Task: estimate the a learned potential, harmonic, at constant volume, without any electrons' part, on a structure that the potential relaxed and DFT didn't result for monoclinic Mo3FeCs4O12 (Cc).
Answer: harmonic phonon heat capacity at 298 K calculated with a machine-learned potential 398 J/(mol K)

Task: estimate the PET-MAD, harmonic, at constant volume, on a structure that the potential relaxed and DFT didn't result for trigonal SnAlN (P3m1).
Answer: harmonic phonon heat capacity at 298 K calculated with a machine-learned potential 55.5 J/(mol K)

Q: What does PET-MAD, harmonic, at constant volume, on a structure that the potential relaxed and DFT didn't give for tetragonal WNbSrO6 (P4/nmm)?
A: The harmonic phonon heat capacity at 298 K calculated with a machine-learned potential is 180.0 J/(mol K).

Task: estimate the a learned potential, harmonic, at constant volume, without any electrons' part, on a structure that the potential relaxed and DFT didn't result for cubic BeCo2Ti (Fm-3m).
Answer: harmonic phonon heat capacity at 298 K calculated with a machine-learned potential 84.0 J/(mol K)